Simulation summary

1. CaIn2S4 [No. 66], self-localized electron: r²SCAN polaron self-trapping energy 0.07 eV, trap level below the conduction band edge 0.88 eV, lattice distortion energy 0.81 eV
2. V7Ru [I4/mmm]: r²SCAN V/N 13.2 A^3/atom
3. Zr3RuO [No. 63]: r²SCAN Zr-4d N(E_F) per eV per Zr atom 0.57, Ru-4d N(E_F) per eV per Ru atom 0.46, O-2p N(E_F) per eV per O atom 0.043
4. Mg2SiO4 [No. 70]: GGA-PBEsol min. optical phonon freq. at Γ (imag. as negative) 84.89 cm^-1